{"formula": "TiIr2Al", "sg": "Fm-3m, no. 225", "xc": "r2SCAN+SOC", "density of states within about 0.2 eV of the Fermi level [states/eV per atom]": 1.051}
{"formula": "Zr6MnSn2", "sg": "P-62m", "xc": "DFT (LDA)", "density of states within about 0.2 eV of the Fermi level [states/eV per atom]": 1.129}
{"formula": "CaYZn2Ga4", "sg": "Amm2, no. 38", "case": "on the lattice of CaYAu2Ga4", "xc": "DFT (r2SCAN)", "density of states within about 0.2 eV of the Fermi level [states/eV per atom]": 0.326}
{"formula": "Lu3InN", "sg": "Pm-3m, no. 221", "case": "on the lattice of Sc3InN", "xc": "hybrid DFT (HSE06)", "density of states within about 0.2 eV of the Fermi level [states/eV per atom]": 0.267}
{"formula": "GaZn2Ge", "sg": "R3m, no. 160", "xc": "r2SCAN+SOC", "density of states within about 0.2 eV of the Fermi level [states/eV per atom]": 0.354, "mean Fermi velocity [10⁵ m/s]": 11.47}
{"formula": "AlB2-type niobium diboride", "sg": "P6/mmm, no. 191", "xc": "rev-vdW-DF2", "density of states within about 0.2 eV of the Fermi level [states/eV per atom]": 0.345, "mean Fermi velocity [10⁵ m/s]": 8.236, "shear modulus (Hill average) [GPa]": 199.8, "Young's modulus (Hill average) [GPa]": 486.4, "elastic constant C11 [GPa]": 579.7, "elastic constant C12 [GPa]": 118.5, "expt.": "Young's modulus = 630 GPa"}
{"formula": "TiAu2Zn2(001) surface", "sg": "Cmcm, no. 63", "case": "4.3 Å film", "xc": "rev-vdW-DF2", "density of states within about 0.2 eV of the Fermi level [states/eV per atom]": 0.753}
{"formula": "Cu5Si", "sg": "P-62m", "xc": "DFT (PBEsol)", "density of states within about 0.2 eV of the Fermi level [states/eV per atom]": 0.313}
{"formula": "WPd2NiGe2", "sg": "P-4m2, no. 115", "xc": "DFT (r2SCAN)", "density of states within about 0.2 eV of the Fermi level [states/eV per atom]": 0.941}
{"formula": "CuZn2Ge", "sg": "P6_3/mmc, no. 194", "case": "on the lattice of IrZn2Ge", "xc": "hybrid DFT (HSE06)", "density of states within about 0.2 eV of the Fermi level [states/eV per atom]": 0.279}
{"formula": "CoPd7", "sg": "Fm-3m", "xc": "PBEsol+SOC", "density of states within about 0.2 eV of the Fermi level [states/eV per atom]": 1.705, "largest spin moment on one atom [μB]": 2.111, "largest orbital moment on one atom, in size [μB]": 0.149}
{"formula": "LaZn2In", "case": "(001) film, about 8 Å thick (on the ordered crystal's own axes), with Cd for the outermost In", "xc": "DFT (r2SCAN)", "density of states within about 0.2 eV of the Fermi level [states/eV per atom]": 0.722}
{"formula": "Hf2ScN", "sg": "P6_3/mmc, no. 194", "xc": "DFT (r2SCAN)", "density of states within about 0.2 eV of the Fermi level [states/eV per atom]": 0.816}
{"formula": "Hf3Fe2Cu(110) surface", "sg": "P4/mmm, no. 123", "case": "10.9 Å film", "xc": "DFT (PBEsol)", "density of states within about 0.2 eV of the Fermi level [states/eV per atom]": 0.753}
{"formula": "ZrV2CN2", "sg": "Imm2, no. 44", "xc": "SOGGA", "density of states within about 0.2 eV of the Fermi level [states/eV per atom]": 0.574}
{"formula": "Nb7Ni", "sg": "Im-3m, no. 229", "xc": "DFT (r2SCAN)", "density of states within about 0.2 eV of the Fermi level [states/eV per atom]": 0.930, "shear modulus (Hill average) [GPa]": 54.19, "Young's modulus (Hill average) [GPa]": 147.6, "elastic constant C11 [GPa]": 285.7, "elastic constant C12 [GPa]": 124.4, "elastic constant C44 [GPa]": 41.31}